Formula & Symmetry & Theory & Result \\
\hline
Au5Zn4Sn & P4/mmm, #123 & r²SCAN & unscreened free-carrier plasma energy ħω_p 7.25 eV; minimum unscreened ħω_p over polarizations 6.79 eV; lowest volume plasmon energy E_p 11.65 eV; −ε_1/ε_2 at 633 nm 1.2; percentage of solar radiation absorbed by an opaque slab 18 %; daylight transmission at 10 nm thickness 17 % \\
Ca3Mg4In4 & Immm, #71 & r²SCAN & unscreened free-carrier plasma energy ħω_p 3.84 eV; minimum unscreened ħω_p over polarizations 3.33 eV; lowest volume plasmon energy E_p 11.43 eV; −ε_1/ε_2 at 633 nm 0.21; percentage of solar radiation absorbed by an opaque slab 37 %; daylight transmission at 10 nm thickness 19 % \\
LaNiAl2 & Cmcm, #63 & r²SCAN & unscreened free-carrier plasma energy ħω_p 3.69 eV; minimum unscreened ħω_p over polarizations 3.35 eV; lowest volume plasmon energy E_p 13.49 eV; −ε_1/ε_2 at 633 nm 0.13; percentage of solar radiation absorbed by an opaque slab 43 %; daylight transmission at 10 nm thickness 26 % \\
La5Te5S & C2/m, #12 & r²SCAN+rVV10 & unscreened free-carrier plasma energy ħω_p 3.09 eV; minimum unscreened ħω_p over polarizations 2.60 eV; lowest volume plasmon energy E_p 1.33 eV; energy width of the transparent range above the plasmon 0.08 eV; percentage of solar radiation absorbed by an opaque slab 67 %; daylight transmission at 10 nm thickness 68 % \\
MoRu6Al5 & Cmmm, #65 & r²SCAN & unscreened free-carrier plasma energy ħω_p 4.41 eV; minimum unscreened ħω_p over polarizations 4.13 eV; lowest volume plasmon energy E_p 22.51 eV; percentage of solar radiation absorbed by an opaque slab 47 %; daylight transmission at 10 nm thickness 20 %; spectral width of the hyperbolic regime 0.00 eV \\
MnPd3 & Fm-3m, #225 & r²SCAN & unscreened free-carrier plasma energy ħω_p 3.08 eV; lowest volume plasmon energy E_p 7.86 eV; −ε_1/ε_2 at 633 nm 0.20; percentage of solar radiation absorbed by an opaque slab 37 %; daylight transmission at 10 nm thickness 20 %; average imaginary part of the interband relative permittivity (800–2500 nm) 45 \\
CaMgPdAg & F-43m & r²SCAN & unscreened free-carrier plasma energy ħω_p 6.56 eV; lowest volume plasmon energy E_p 8.36 eV; −ε_1/ε_2 at 633 nm 5.1; percentage of solar radiation absorbed by an opaque slab 18 %; daylight transmission at 10 nm thickness 63 %; average imaginary part of the interband relative permittivity (800–2500 nm) 36 \\
Mg3Ir2Cu & Cmmm, #65 & r²SCAN & unscreened free-carrier plasma energy ħω_p 5.26 eV; minimum unscreened ħω_p over polarizations 4.22 eV; lowest volume plasmon energy E_p 15.42 eV; −ε_1/ε_2 at 633 nm 0.45; percentage of solar radiation absorbed by an opaque slab 35 %; daylight transmission at 10 nm thickness 26 % \\
Zr5Ir6In & Immm, #71 & r²SCAN & unscreened free-carrier plasma energy ħω_p 3.79 eV; minimum unscreened ħω_p over polarizations 2.71 eV; lowest volume plasmon energy E_p 13.65 eV; percentage of solar radiation absorbed by an opaque slab 43 %; daylight transmission at 10 nm thickness 21 %; spectral width of the hyperbolic regime 0.00 eV \\
Ti8Au2C3N3 & P-3m1, #164 & r²SCAN & unscreened free-carrier plasma energy ħω_p 2.25 eV; minimum unscreened ħω_p over polarizations 1.40 eV; lowest volume plasmon energy E_p 12.17 eV; −ε_1/ε_2 at 633 nm 0.05; percentage of solar radiation absorbed by an opaque slab 40 %; daylight transmission at 10 nm thickness 29 % \\
Ca2Ir3PtSn4 & P-4m2 & r²SCAN & unscreened free-carrier plasma energy ħω_p 3.58 eV; minimum unscreened ħω_p over polarizations 2.35 eV; lowest volume plasmon energy E_p 14.01 eV; −ε_1/ε_2 at 633 nm 0.54; percentage of solar radiation absorbed by an opaque slab 39 %; daylight transmission at 10 nm thickness 36 % \\
Sr2Au9Bi & R-3m, #166 & r²SCAN & unscreened free-carrier plasma energy ħω_p 3.74 eV; minimum unscreened ħω_p over polarizations 3.28 eV; −ε_1/ε_2 at 633 nm 0.45; percentage of solar radiation absorbed by an opaque slab 38 %; daylight transmission at 10 nm thickness 27 %; spectral width of the hyperbolic regime 0.00 eV \\